Calculations on WRuIr2 (Cmcm) with DFT-PBEsol yield a conventional cell volume of 225.9 Å³ and a number of atoms in the cell of 16. With r²SCAN+SOC, we obtain for Ag2CdPbS2Se2 (Fmm2) a conventional cell volume (32 atoms) of 861.5 Å³ and a volume per atom of 26.92 Å³. With HSE06+D3, we obtain for C18H16N2S4 (P-1) a conventional cell volume of 454.8 Å³, a number of formula units Z of 1 and a volume per atom of 11.37 Å³. Calculations on Pr4(SeO3)2(SeO4)F6 (C2/c) with DFT-r2SCAN yield a conventional cell volume (92 atoms) of 1322 Å³. Calculations on Cm3CdO4 (Pm-3m) with DFT-HSE06 (remark: not the ground state) yield a conventional cell volume of 123.9 Å³ and a number of atoms in the cell of 8. Calculations on MgTlBi (Pnma) with r²SCAN+rVV10 yield a conventional cell volume (12 atoms) of 355.1 Å³ and a volume per atom of 29.59 Å³. Calculations on Pb4MnO5 (Cmcm) with r²SCAN+U yield a conventional cell volume of 1056 Å³ and a number of formula units Z of 4. With DFT-PBEsol, we obtain for NaAgIn2Te4 (I-42m) a conventional cell volume (16 atoms) of 561.3 Å³ and a volume per atom of 35.08 Å³. Calculations on GaS (Fm-3m) with PBEsol+D3 yield a conventional cell volume of 136.7 Å³ and a number of formula units Z of 4. With DFT-HSE06, we obtain for Mn5Ga2Sn (I-4m2) (remark: not the ground state) a conventional cell volume of 282.6 Å³ and a number of atoms in the cell of 16. With DFT-PBE, we obtain for InGaAl2S6 (R3) a conventional cell volume (hexagonal axes) of 574.1 Å³ and a number of formula units Z of 3. With HSE06+D3, we obtain for EuGa2Se4 (Fddd) a conventional cell volume of 5640 Å³ and a number of formula units Z of 32. Calculations on Re6PdAl3 (P4/mmm) with DFT-PBE yield a conventional cell volume (10 atoms) of 146.7 Å³ and a volume per atom of 14.67 Å³. Calculations on MgZn2In4Al3SnSbN12 (P1) with r²SCAN+rVV10 yield a conventional cell volume of 313.9 Å³ and a number of atoms in the cell of 24. Calculations on CoTaO3 (R-3) with DFT-PBEsol yield a conventional cell volume (hexagonal axes) of 322.0 Å³ and a number of formula units Z of 6. With DFT (LDA), we obtain for antiperovskite Ca3PbO (Pm-3m) a conventional cell volume (5 atoms) of 106.9 Å³. Calculations on RbBiS2 (R-3m) with PET-MAD-S 1.6 (machine-learned potential) yield a conventional cell volume (hexagonal axes, 12 atoms) of 348.3 Å³ and a volume per atom of 29.02 Å³. With OFR2, we obtain for ZrWV4 (F-43m) a conventional cell volume of 359.4 Å³, a number of formula units Z of 4 and a volume per atom of 14.98 Å³. Calculations on Al2SbAs (P-4m2) with DFT-PBEsol yield a conventional cell volume of 104.0 Å³ and a number of formula units Z of 1. Calculations on KLuS2 (R-3m) with DFT (LDA) yield a conventional cell volume (hexagonal axes) of 275.5 Å³, a number of formula units Z of 3 and a volume per atom of 22.96 Å³. With DFT-r2SCAN, we obtain for La2Lu4IrTe2 (Amm2) a conventional cell volume of 497.2 Å³ and a number of formula units Z of 2. With BLYP, we obtain for Li2SO4·H2O (P21) a conventional cell volume of 221.0 Å³ and a number of atoms in the cell of 20. With DFT-r2SCAN, we obtain for LaFe2AsN (Cmcm) a conventional cell volume (20 atoms) of 309.2 Å³. Calculations on LaNiGe3 (I4mm) with DFT-r2SCAN yield a conventional cell volume of 187.9 Å³ and a number of formula units Z of 2. With HSE06+D3, we obtain for OsHCl6 (C2/m) a conventional cell volume (16 atoms) of 403.7 Å³. Calculations on Ag2GeTe2Se (Cmc21) with DFT (LDA) yield a conventional cell volume of 668.9 Å³, a number of formula units Z of 4 and a volume per atom of 27.87 Å³. With MACE-MPA-0 (machine-learned potential), we obtain for In2GaAlN4 (Cm) a conventional cell volume (16 atoms) of 213.2 Å³. Calculations on Ca2ZnSnF8 (P2/m) with DFT-r2SCAN yield a conventional cell volume of 161.8 Å³, a number of formula units Z of 1 and a volume per atom of 13.48 Å³. Calculations on Ti3NbCo12 (Cmmm) with TPSS yield a conventional cell volume (Z = 2) of 361.0 Å³. With DFT-r2SCAN, we obtain for MnGa6 (P21/m) a conventional cell volume of 245.3 Å³, a number of atoms in the cell of 14 and a volume per atom of 17.52 Å³. Calculations on La2Pr2O4Se3 (Amm2) with DFT-HSE06 yield a conventional cell volume of 457.8 Å³ and a number of formula units Z of 2. Calculations on FeB-type HfSi with CHGNet 0.3.0 (machine-learned potential) yield a conventional cell volume of 137.2 Å³ and a number of formula units Z of 4.